First-principles data

With DFT-r2SCAN, we obtain for the magnesium scandium aluminum sulfide Mg2ScAlS5 (P-3m1) a volume of the conventional unit cell (Z = 2) of 363.4 Å³. Calculations on the rubidium lithium gallium hydride RbLiGa2H8 (R-3) with DFT-r2SCAN yield a conventional cell volume (hexagonal axes) of 498.2 Å³ and a number of formula units Z of 3. With r2SCAN+rVV10, we obtain for the potassium silver telluride KAgTe (P4/nmm) a volume of the conventional unit cell (Z = 2) of 178.9 Å³ and a volume per atom of 29.82 Å³. With DFT-r2SCAN, we obtain for the tantalum manganese boride TaMnB2 (Pmc21) a volume of the conventional unit cell (Z = 2) of 80.40 Å³. With HISS, we obtain for the silver telluride Ag3Te2 (P-3m1) a conventional cell volume of 124.4 Å³ and a number of atoms in the cell of 5. Calculations on C34H20F4O2 (P-1) with r2SCAN+D3(BJ) yield a volume of the conventional unit cell of 583.3 Å³ and a number of formula units Z of 1. With PET-MAD-S 1.6 (machine-learned potential), we obtain for La2PtAu (Amm2) a unit-cell volume (Z = 2) of 210.2 Å³ and a volume per atom of 26.28 Å³. Calculations on LiTaRhTl intermetallic (F-43m) with sX-LDA yield a cell volume (Z = 4) of 245.7 Å³. With DFT-r2SCAN, we obtain for Ga4NAs3 (Pmm2) a volume of the conventional unit cell (8 atoms) of 155.3 Å³. With DFT-r2SCAN, we obtain for the sodium magnesium arsenide NaMgAs (P4/nmm) a cell volume (Z = 2) of 137.3 Å³ and a volume per atom of 22.88 Å³. With DFT-r2SCAN, we obtain for YNi4Sn intermetallic (F-43m) a volume of the conventional unit cell of 342.5 Å³ and a number of formula units Z of 4. Calculations on the titanium oxide TiO2 (C2/m) with DFT-HSE06 yield a volume of the conventional unit cell of 565.9 Å³, a number of formula units Z of 16 and a volume per atom of 11.79 Å³. With DFT-r2SCAN, we obtain for the copper scandium sulfide Cu3ScS3 (P-31c) a cell volume (28 atoms) of 454.7 Å³ and a volume per atom of 16.24 Å³. With CHGNet 0.3.0+D3(BJ) (machine-learned potential), we obtain for the niobium oxide Nb2O5 (P21/m) a volume of the conventional unit cell of 174.8 Å³ and a number of formula units Z of 2. With DFT-HSE06, we obtain for BiB2AsO6 (C2) a volume of the conventional unit cell of 539.2 Å³, a number of formula units Z of 4 and a volume per atom of 13.48 Å³. Calculations on Nb12AuSn3 intermetallic (Pmmm) with DFT-r2SCAN yield a cell volume (Z = 1) of 294.6 Å³ and a volume per atom of 18.41 Å³.